formula & space group & functional & result \\
\hline
TaRh2Zn & I4/mmm & SCAN+rVV10 & unit cell volume (Z = 2) 113.9 Å³ \\
CuV2S4 & Fd-3m & r²SCAN & volume of the conventional unit cell 957.6 Å³; number of formula units Z 8 \\